Task: estimate the HSE06 hybrid DFT result for Hg₂P₃Cl (space group C2/c).
Answer: computed band gap 1.73 eV

Q: What does PBEsol+DMFT at 600 K with a fixed double counting give for intermetallic LiCo₅ (space group C2/m) (double counting: fixed, kelvin: 600)?
A: The magnetic ions' share of the states at the poorer edge of the gap by DMFT, taken as 0 if there is no gap or a wide band sets it is 0.0 %.

Task: estimate the r²SCAN+rVV10 result for strontium silicofluoride (space group R3̄m).
Answer: density 4.18 g/cm³, energy above competing phases -131 meV/atom and cohesive energy 5.37 eV/atom

Q: What does r²SCANh give for calcite-type indium(III) borate?
A: The computed least direct gap is 5.06 eV, the density is 5.54 g/cm³ and the energy above competing phases is -96 meV/atom.

Q: What does r2SCAN meta-GGA give for LaPtGe (space group I41md)?
A: The magnetic moment is 0.00 μB/atom.

Task: estimate the r2SCAN meta-GGA result for Sr3HfNb2O9 (space group P-3m1) (no spin).
Answer: formation energy -3.24 eV/atom

Q: What does MS2 give for CsCl-type BeNi?
A: The density of states within about 0.2 eV of the Fermi level is 0.438 states/eV per atom and the mean Fermi velocity is 4.455 10⁵ m/s.

Task: estimate the MACE-MPA-0+D3(BJ) (machine-learned potential) result for an isolated sheet of W₂MoS₃Se₃ (space group Cm) (1 layer).
Answer: cleavage energy 0.51 J/m2

Q: What does DFT (PBE) give for rubidium hexafluoroantimonate (space group I4₁)?
A: The density is 1.86 g/cm³, the energy above competing phases is 44 meV/atom and the cohesive energy is 3.81 eV/atom.

Q: What does PET-OMat-S (machine-learned potential) give for calcium zinc arsenide (Ca₂ZnAs₂) (space group I4/mmm) (remark: without LO-TO splitting)?
A: The highest zone-center phonon is 319 cm-1.

Task: estimate the PET-OMat-S+D3(BJ) (machine-learned potential) result for ordered Ge₀.₇₅Si₀.₂₅ (space group P3m1) (-4.5% biaxial strain in the (0001) plane).
Answer: volume 20.5 Å³/atom

Q: What does PBE+D3(BJ) give for a sheet of NbS2 (space group P63/mmc) (2 layers)?
A: The cleavage energy is 0.62 J/m2.

Q: What does DFT (PBEsol) give for L12 Ni₃Ge?
A: The volume is 11.0 Å³/atom.

Q: What does r2SCAN meta-GGA give for antifluorite sodium monoxide?
A: The computed smallest direct gap is 2.509 eV.

Q: What does DFT (PBEsol) give for TlMgBi (space group P4/nmm)?
A: The lowest optical phonon at the zone centre (negative if imaginary) is 32.79 cm⁻¹.

Q: What does r2SCAN meta-GGA give for Ba₂TiO₃(TeO₃) (space group R3)?
A: The density is 5.97 g/cm³, the energy above competing phases is 102 meV/atom and the cohesive energy is 5.46 eV/atom.

Q: What does r²SCAN+rVV10 give for copper beryllium iodide (Cu₃BeI₅) (space group P1)?
A: The formation energy is -0.32 eV/atom.

Task: estimate the r2SCAN meta-GGA result for ordered Ga₀.₅Al₀.₅Sb (space group P4̄m2) (+2.4% biaxial strain in the (001) plane).
Answer: lattice constant a 4.465 Å, lattice constant c 6.011 Å, density 4.716 g/cm³, mean distance to the nearest neighbour 2.690 Å, shortest distance from Ga to its first shell of neighbours 2.689 Å and longest distance from Ga to its first shell of neighbours 2.689 Å

Q: What does r²SCAN+rVV10 give for sodium hexafluorotantalate (space group R3̄)?
A: The magnetic moment is 0.00 μB/atom.

Q: What does r²SCAN+D3(BJ) give for NaGe2 (space group P-3m1)?
A: The density of states within about 0.2 eV of the Fermi level is 0.411 states/eV per atom and the mean Fermi velocity is 5.152 10⁵ m/s.

Q: What does PBEsol+DMFT at 600 K with a fixed double counting give for zirconium cobalt germanide (ZrCo₄Ge₂) (space group P4₂/mnm) (double counting: fixed, kelvin: 600)?
A: The magnetic ions' share of the states at the poorer edge of the gap by DMFT, taken as 0 if there is no gap or a wide band sets it is 0.0 % and the mean lasting moment of the Co atoms by DMFT is 0.4 μB.

Task: estimate the PBEsol+DMFT at 600 K with a fixed double counting result for niobium manganese phosphide (NbMnP) (space group Pnma) (double counting: fixed, kelvin: 600).
Answer: magnetic ions' share of the states at the poorer edge of the gap by DMFT, taken as 0 if there is no gap or a wide band sets it 0.0 % and mean lasting moment of the Mn atoms by DMFT 1.4 μB

Q: What does r²SCAN+rVV10 give for α-quartz-type gallium(III) arsenate?
A: The bulk modulus is 40 GPa.

Q: What does PBEsol+DMFT at 600 K with a fixed double counting, paramagnetic give for Ti3Se4 (space group P63/m)?
A: The mass enhancement by DMFT is 1.3, the electronic heat capacity coefficient γ by DMFT, per formula unit is 8.7 mJ/(mol K²), the largest instantaneous local moment along one axis by DMFT is 1.61 μB and the paramagnet's largest lasting local moment along one axis by DMFT is 0.2 μB.

Task: estimate the r²SCAN+rVV10 result for intermetallic Li₄Ag₂Ga (space group C2).
Answer: density 4.40 g/cm³, cohesive energy 2.40 eV/atom and states at Fermi level 0.31 per eV per atom

Q: What does r²SCAN+U give for zinc nickel oxide (ZnNi₂O₄) (space group Imma)?
A: The density is 5.76 g/cm³ and the energy above competing phases is 65 meV/atom.

Task: estimate the DFT (PBEsol) result for B2NP (space group P3m1) (remark: doubtful: the gap is so narrow that the bands may be inverted).
Answer: electron effective mass 0.40 m_e

Q: What does r2SCAN meta-GGA give for calcium rhodium germanide (CaRh₂Ge₂) (space group I4/mmm)?
A: The density is 7.27 g/cm³, the energy above competing phases is -109 meV/atom, the cohesive energy is 5.01 eV/atom and the states at Fermi level is 0.27 per eV per atom.

Task: estimate the DFT (PBEsol) result for magnesium telluride (space group F4̄3m).
Answer: Poisson's ratio (Hill average) 0.355, longitudinal speed of sound in a polycrystal 3.704 km/s, transverse speed of sound in a polycrystal 1.757 km/s and elastic Debye temperature 182.8 K

Q: What does r²SCAN+U give for zinc cobalt oxide (ZnCo₄O₅) (space group I4̄)?
A: The largest altermagnetic splitting is 0.14 eV, the mean altermagnetic splitting is 0.022 eV and the lead of the best altermagnetic order over the best other is 0.2 meV per magnetic atom.

Task: estimate the DFT (PBE) result for hcp rhenium (+2.4% biaxial strain in the (0001) plane, other dimensions held).
Answer: lowest optical phonon at the zone centre (negative if imaginary) 31.10 cm⁻¹

Q: What does HSE06@PBE give for BeCdSSe (space group P3m1) (-3.6% biaxial strain in the (0001) plane, other dimensions held)?
A: The computed band gap is 1.68 eV.